{"compound": "In2Au4SbP", "space_group": "I4/mmm, No. 139", "method": "hybrid DFT (HSE06)", "remark": "doubtful", "density of states within about 0.2 eV of the Fermi level [states/eV per atom]": 0.299}
{"compound": "VRuCoSi3", "space_group": "Pmm2, No. 25", "method": "HSEsol", "density of states within about 0.2 eV of the Fermi level [states/eV per atom]": 0.285}
{"compound": "Al3Te2Se2", "space_group": "C2/m, No. 12", "system": "+1.5% equibiaxial strain in (100), other strain components zero", "method": "r2SCAN+rVV10", "density of states within about 0.2 eV of the Fermi level [states/eV per atom]": 0.222}
{"compound": "NbNi2", "space_group": "Immm, No. 71", "system": "under biaxial strain of +2.4% in the (001) plane", "method": "vdW-DF-cx", "density of states within about 0.2 eV of the Fermi level [states/eV per atom]": 0.736, "mean Fermi velocity [10⁵ m/s]": 3.841, "energy relative to the unstrained cell [meV/atom]": 16.91, "mean in-plane stress, positive in tension [GPa]": 8.513}
{"compound": "YFe2C6", "space_group": "P-31m, No. 162", "method": "DFT (LDA)", "remark": "doubtful: the cell's symmetry or starting geometry may have kept it from a lower structure", "density of states within about 0.2 eV of the Fermi level [states/eV per atom]": 0.532}
{"compound": "HfLiZn", "space_group": "P-6m2, No. 187", "system": "at the lattice parameters of HfCuZn", "method": "WC+SOC", "density of states within about 0.2 eV of the Fermi level [states/eV per atom]": 0.849, "mean Fermi velocity [10⁵ m/s]": 2.839}
{"compound": "Hg2Be2S3Te", "space_group": "P4mm, No. 99", "method": "DFT (r2SCAN)", "density of states within about 0.2 eV of the Fermi level [states/eV per atom]": 0.290}
{"compound": "IrRh2CoAl4", "space_group": "R-3m, No. 166", "method": "DFT (PBEsol)", "density of states within about 0.2 eV of the Fermi level [states/eV per atom]": 0.395}